Computed values

Formula & Symmetry & Theory & E$_{coh}$ (DMC) [eV per atom] \\
\hline
CaSb$_2$F$_8$ & C2/m & diffusion Monte Carlo on cohesion (with LDA's fixed nodes) & 4.21 \\